First-principles data

| Compound | Symmetry | Functional | Remark | Result |
|---|---|---|---|---|
| triclinic (NH₄)₆Tl₃Mg₈RuF₂₇ | P1, No. 1 | HSE | - | total magnetic moment 0.00 μB/formula unit |
| tetragonal ZrCo₂Al₅ | I4/mmm, No. 139 | r²SCAN | the magnetic order is undecided | net moment per formula unit 0.46 μB |
| Ti3SnO8 | Cmmm | HSE | - | total magnetic moment 0.00 μB per formula unit |
| cubic TiW₂Ni | F4̄3m, No. 216 | r²SCAN | - | total magnetic moment per formula unit 0.00 μB |
| orthorhombic K₂MnS₂ | Ibam, No. 72 | GGA-PBE | not the ground state | net moment per formula unit 5.0 μB |
| trigonal PuCl₂ | P3̄m1, No. 164 | r²SCAN+rVV10 | - | magnetic moment per formula unit 6.0 μB |
| tetragonal Zr₂MnIr₂RuAl₂ | P4̄m2, No. 115 | HSE03 | another spin order may be lower | magnetic moment 4.87 μB/formula unit |
| rhombohedral MgGaF₃ | R3m, No. 160 | r²SCAN | - | total magnetic moment 0.00 μB/formula unit |
| tetragonal thulium nickel borocarbide | I4/mmm, No. 139 | optB88-vdW | 4f moments left out | total spin moment 0.00 μB/formula unit |
| monoclinic CaYCuCl₆ | C2, No. 5 | r²SCAN+rVV10 | - | total magnetic moment 0.00 μB per formula unit |
| anti-ThCr2Si2-type Er₂BiO₂ | I4/mmm, No. 139 | r²SCAN | other calculations of this phase find no net moment | total magnetic moment per formula unit 5.72 μB |
| tetragonal MgZrCr | P4/nmm, No. 129 | r²SCAN | - | magnetic moment per formula unit 0.00 μB |
| tetragonal HfRh₂Fe | P4/mmm, No. 123 | TASK | not the ground state | net moment 3.83 μB/formula unit |
| IrPtCo6Si4 | Pm | GGA-PBEsol | another spin order may be lower | magnetic moment per formula unit 2.34 μB |
| orthorhombic aluminium tetraoxycarbide | Cmc2₁, No. 36 | HSE | - | magnetic moment 0.00 μB per formula unit |
| cubic Mn₆FeGaC₂ | Fm3̄m, No. 225 | HSE | another spin order may be lower | total magnetic moment 22.00 μB/formula unit |
| cubic Co₁₀OsB₃ | Fm3̄m, No. 225 | r²SCAN | - | magnetic moment 13.10 μB/formula unit |
| cubic SrSb₃ | Pm3̄m, No. 221 | r²SCAN+rVV10 | - | net moment 0.00 μB/formula unit |
| tetragonal BaIr₂Ga₂ | P4/nmm, No. 129 | r²SCAN | - | magnetic moment 0.00 μB/formula unit |
| alpha-osmium tetraphosphide | - | r²SCAN+rVV10 | - | net moment 0.00 μB/formula unit |
| monoclinic Rb₅ErBr₈ | C2/m, No. 12 | r²SCAN+rVV10 | 4f moments left out | total spin moment 0.00 μB per formula unit |
| Pd2AuTl | P4/mmm | r²SCAN | - | total magnetic moment 0.00 μB per formula unit |
| tetragonal CoFePt₆ | I4/mmm, No. 139 | r²SCAN | - | total spin moment 0.00 μB/formula unit |
| monoclinic MnRhO₃ | C2, No. 5 | r²SCAN+U | the magnetic order is undecided | total spin moment 4.0 μB/formula unit |
| ZrCuSiAs-type LaZnAsO | - | r²SCAN | - | total spin moment 0.00 μB per formula unit |
| orthorhombic HgZn₂Al₂ | Immm, No. 71 | optB86b-vdW | - | total spin moment 0.00 μB per formula unit |
| rhombohedral CdGa₃₅Al₃N₃₉ | R3, No. 146 | r²SCAN | the magnetic order is undecided | net magnetic moment 0.82 μB/formula unit |
| RhNi3 | Pmmn | HSEsol | doubtful: the cell isn't fully relaxed; another spin order may be lower | total magnetic moment per formula unit 3.72 μB |
| monoclinic Sc₃Bi₂Te | C2/m, No. 12 | r²SCAN+rVV10 | - | total magnetic moment 0.00 μB per formula unit |
| Ti5CN4 | R-3m | optB86b-vdW | - | net moment per formula unit 0.00 μB |
| rhombohedral AgScS₂ | R3̄m, No. 166 | r²SCANh | - | total spin moment 0.00 μB/formula unit |
| Gd6NiTe2 | P-62m | r²SCAN+rVV10 | - | total spin moment per formula unit 47.34 μB |